Simulation summary

Within DFT-r2SCAN, samarium uranium sulfide (Sm2US5) in No. 62 (remark: may be too low, without LO-TO splitting) is found to have a highest phonon frequency of 336 cm-1. Within DFT-r2SCAN, Ba<sub>2</sub>CuPO in #11 is found to have a highest phonon frequency of 419 cm-1, a highest longitudinal phonon frequency at gamma of 419 cm-1, a mean phonon frequency of 158 cm-1, a Debye temperature of the mean phonon frequency of 304 K, a widest phonon gap of 24 cm-1 and a zero point energy of 29.5 meV/atom. In<sub>7</sub>GeIrO<sub>8</sub> in #216 was studied in DFT-r2SCAN, where its highest phonon frequency equals 708 cm-1, its mean phonon frequency equals 277 cm-1, its Debye temperature of the mean phonon frequency equals 532 K, its widest phonon gap equals 155 cm-1, its zero point energy equals 51.5 meV/atom and its isochoric specific heat at 298 K equals 0.297 J/(g K). Sc<sub>3</sub>NiC<sub>4</sub> in #71 was studied in DFT-r2SCAN, where its highest phonon frequency equals 1039 cm-1, its mean phonon frequency equals 409 cm-1, its Debye temperature of the mean phonon frequency equals 784 K, its widest phonon gap equals 286 cm-1, its zero point energy equals 76.0 meV/atom and its isochoric specific heat at 298 K equals 0.601 J/(g K). Within DFT-r2SCAN, Ca<sub>3</sub>Ga<sub>2</sub>N<sub>4</sub> in #12 is found to have a highest phonon frequency of 705 cm-1, a highest longitudinal phonon frequency at gamma of 705 cm-1, a mean phonon frequency of 323 cm-1, a Debye temperature of the mean phonon frequency of 620 K, a widest phonon gap of 0 cm-1 and a zero point energy of 60.1 meV/atom. BaMg2 in P63/mmc was studied in DFT-r2SCAN, where its highest phonon frequency equals 221 cm-1, its mean phonon frequency equals 121 cm-1, its Debye temperature of the mean phonon frequency equals 233 K, its widest phonon gap equals 30 cm-1, its zero point energy equals 22.5 meV/atom and its isochoric specific heat at 298 K equals 0.389 J/(g K). Within DFT-r2SCAN, La2ZnIrO6 in P21/c (remark: may be too low, without LO-TO splitting) is found to have a highest phonon frequency of 666 cm-1. Within r2SCAN+rVV10, Hg<sub>3</sub>SeS<sub>2</sub> in #36 (remark: may be too low, without LO-TO splitting) is found to have a highest phonon frequency of 279 cm-1. Within DFT-r2SCAN, L12 Ni3Sn in Pm-3m is found to have a highest phonon frequency of 276 cm-1, a mean phonon frequency of 177 cm-1, a Debye temperature of the mean phonon frequency of 340 K, a widest phonon gap of 0 cm-1, a zero point energy of 32.9 meV/atom and an isochoric specific heat at 298 K of 0.317 J/(g K). Within DFT-r2SCAN, Sr(NH2)2 in P21/c is found to have a highest phonon frequency of 3463 cm-1, a mean phonon frequency of 1007 cm-1, a Debye temperature of the mean phonon frequency of 1931 K, a widest phonon gap of 1819 cm-1, a zero point energy of 187.2 meV/atom and an isochoric specific heat at 298 K of 0.859 J/(g K). Within r2SCAN+U, Y2MgVO6 in P21/c is found to have a highest phonon frequency of 723 cm-1, a highest longitudinal phonon frequency at gamma of 717 cm-1, a mean phonon frequency of 361 cm-1, a Debye temperature of the mean phonon frequency of 692 K, a widest phonon gap of 0 cm-1 and a zero point energy of 67.1 meV/atom. Within DFT-r2SCAN, Cs<sub>3</sub>PdH<sub>5</sub> in #127 is found to have a highest phonon frequency of 1871 cm-1.